We ran EAM (force field) on Ta3Mo4 in R3m and found that its unit cell volume (hexagonal axes, Z = 3) is 346.8 Å³.

When WRh2Al in P4/mmm, no. 123 is calculated with HSE06, the conventional cell volume (4 atoms) is 54.85 Å³.

We ran optB88-vdW on AlAg in Pm-3m, no. 221 and found that its unit-cell volume (2 atoms) is 33.96 Å³.

When CoNiCu in P4mm, no. 99 is calculated with MACE-MPA-0 (machine-learned potential), the volume of the unit cell (Z = 2) is 67.74 Å³ and the volume per atom is 11.29 Å³.